At the r2SCAN level, wolframite-type MoNiO₄ (P2/c) shows a unit cell volume of 126.0 Å³ and a number of formula units Z of 2.
At the MACE-MPA-0+D3(BJ) (machine-learned potential) level, Zn₅CdS₄Se₂ (P3m1) shows a unit cell volume of 257.5 Å³ and a number of atoms in the cell of 12.
According to PET-OMat-S (machine-learned potential), In₂O (Pn-3m) has a unit cell volume of 136.7 Å³ and a number of formula units Z of 2.
According to r²SCAN+rVV10, InCu₂Ni (P4/mmm) has a unit cell volume of 52.68 Å³, a number of formula units Z of 1 and a volume per atom of 13.17 Å³.
At the PBE level, B2NAs (P-4m2) shows a unit cell volume of 38.74 Å³ and a number of formula units Z of 1.
At the r2SCAN level, InScSi₂O₇ (C2) shows a unit cell volume of 258.7 Å³ and a number of formula units Z of 2.
At the HISS level, Sn₄NiPd₂ (R-3m) shows a unit cell volume (hexagonal axes, 21 atoms) of 416.9 Å³.
According to SevenNet-0 (machine-learned potential), TiPbLa₂O₆ (R3) has a unit cell volume (hexagonal axes, Z = 3) of 482.4 Å³.
According to r²SCAN+rVV10, IrCa₂As (Cmcm) has a unit cell volume (16 atoms) of 336.2 Å³.
At the PBEsol+D3(BJ) level, PbGa₂ (P-3m1) shows a unit cell volume (3 atoms) of 65.46 Å³ and a volume per atom of 21.82 Å³.
According to PBE+U, WMnO₅ (P4/n) has a unit cell volume (Z = 2) of 177.4 Å³.
According to PBEsol, SnHfGeSiO₈ (Pmmm) has a unit cell volume (12 atoms) of 127.5 Å³ and a volume per atom of 10.62 Å³.
According to HSE03, LaAg (Pm-3m) has a unit cell volume (Z = 1) of 56.55 Å³.
At the r²SCAN+D3(BJ) level, As₄Se₃Te₃ (Cm) shows a unit cell volume of 516.7 Å³, a number of atoms in the cell of 20 and a volume per atom of 25.83 Å³.
At the PET-MAD-S 1.6 (machine-learned potential) level, ZnTe (P63/mmc) shows a unit cell volume of 117.8 Å³ and a number of formula units Z of 2.
At the PBE level, In₄BAlAs₅P (Cm) shows a unit cell volume (Z = 2) of 601.5 Å³ and a volume per atom of 25.06 Å³.
At the PBE level, CaAuIn2 (Cmcm) shows a unit cell volume of 390.6 Å³ and a number of formula units Z of 4.
According to r2SCAN, NaCuO (P63/mmc) has a unit cell volume of 255.1 Å³ and a number of atoms in the cell of 18.
According to r2SCAN, Ru₃MnTa₂ (P4/mmm) has a unit cell volume (Z = 1) of 91.62 Å³ and a volume per atom of 15.27 Å³.
At the r2SCAN level, Ni₅Li₂Si (P4/mmm) shows a unit cell volume of 89.28 Å³, a number of formula units Z of 1 and a volume per atom of 11.16 Å³.
According to PBEsol, La₂Ba₃Ge₂Se₄ (R-3m) has a unit cell volume (hexagonal axes, Z = 3) of 991.0 Å³.
At the r2SCAN level, PdFeSi (P-62m) shows a unit cell volume (Z = 3) of 117.4 Å³.
According to MACE-MPA-0 (machine-learned potential), Rh3Al4 (R-3m) has a unit cell volume (hexagonal axes, Z = 3) of 314.7 Å³ and a volume per atom of 14.98 Å³.
At the r2SCAN level, Zr5MoRh4 (P4/mmm) shows a unit cell volume of 178.3 Å³, a number of atoms in the cell of 10 and a volume per atom of 17.83 Å³.